Calculated properties

[r2SCAN with HSE06 band edges] triclinic Mg4 N4 Zr1 (space group P-1), Co at the Zr position (Co_Zr): unpaired electron number in the q = +3 state = 2, unpaired electron number in the q = +2 state = 1, unpaired electron number in the q = +1 state = 0.00, unpaired electron number in the q = 0 state = 5, unpaired electron number in the q = -1 state = 4
[r2SCAN+rVV10] monoclinic Hf1 K2 Mg1 Se4 (space group P2/m): NN Hf–Se separation = 2.67 Å, NN Mg–Se separation = 2.74 Å, NN K–Se separation = 3.18 Å
[r2SCAN+U] Mn3Ga2O8 (space group C2/m), at 600 K: ω at 50% κ_ph accumulation (100 nm grains) = 89 cm-1, ω at 90% κ_ph accumulation (100 nm grains) = 352 cm-1
[r2SCAN+U] alpha-Fe2O3 (space group R-3c): average on-site force constant of Fe = 244 N/m, average on-site force constant of O = 200 N/m